Within r²SCAN+rVV10 with HSE06 band edges, a film of Fe (110) on KBr (110) (rock salt structure) is found to have an electron barrier of 1.94 eV.
A neutral Ir vacancy (VIr) in Sr2Ir2GaSi [P4mm] (24-atom simulation cell) was studied in DFT-LDA, where its density of states within about 0.4 eV of the Fermi level equals 0.490 states/eV per atom.
RbAgSbCl6 [P312] was studied in r²SCAN+rVV10, where its largest spin moment within a sphere equals 0.19 μB.
Within r²SCAN, the ScRu–4H-SiC (0001) interface is found to have an interface energy of 1.05 J/m².